Simulation summary

compound & space group & functional & unit cell volume (40 atoms) [Å³] \\
\hline
Pd3Al7 & Im-3m & PBEsol & 659.5 \\